According to PBEsol, GaAlAs2 (Pmc21) (remark: without LO-TO splitting) has a maximum zone-center phonon frequency (no LO-TO splitting) of 359 cm^-1.

According to r²SCAN, InZn4Ba2Si3 (P-4m2) (remark: metallic, and in good metals electrons carry most of the heat) has a bulk modulus divided by modulus of rigidity of 1.63, a longitudinal speed of sound of 4.45 km s⁻¹, a vt of 2.58 km s⁻¹, an average acoustic velocity of 2.87 km s⁻¹, a Debye temperature (ΘD) of 306 K and a minimum lattice thermal conductivity κ_min of 0.69 W/m-K.